According to HSE06+SOC, electrons in Ba$_5$Sb$_3$F (space group I4/mcm) has a max. power factor/τ (T = 300 K) of 9.9 ×10¹⁰ W/(m K² s), a max. power factor/τ (T = 600 K) of 25 ×10¹⁰ W/(m K² s) and a max. power factor/τ (T = 900 K) of 33 ×10¹⁰ W/(m K² s).